DFT results

r2SCAN predicts that FePt₂Zn (P4/mmm) has a distance to the convex hull of 2 meV per atom, a cohesive energy Ec of 4.86 eV/atom, an electronic density of states at the Fermi level N(EF) of 0.39 per eV per atom, a γ_bare of 3.72 mJ/(mol K²), a density ρ of 15.12 g/cm3 and a heat of formation with spin-orbit effects included of -0.460 eV/atom. r2SCAN gives CaMg₂Ag (Cmcm) a distance to the convex hull of 0.0 meV per atom, a cohesive energy Ec of 2.31 eV/atom, an electronic density of states at the Fermi level N(EF) of 0.50 per eV per atom, a γ_bare of 4.72 mJ/(mol K²) and a density ρ of 3.31 g/cm3. r2SCAN gives SrYPd2Al4 (Amm2) a distance to the convex hull of 45 meV per atom, a cohesive energy Ec of 4.27 eV/atom, an electronic density of states at the Fermi level N(EF) of 0.49 per eV per atom, a γ_bare of 9.28 mJ/(mol K²) and a density ρ of 5.00 g/cm3. r2SCAN predicts that MgZrTi2N (P4/mmm) has a distance to the convex hull of 113 meV per atom, a cohesive energy Ec of 5.08 eV/atom, an electronic density of states at the Fermi level N(EF) of 0.66 per eV per atom, a γ_bare of 7.80 mJ/(mol K²) and a density ρ of 4.71 g/cm3.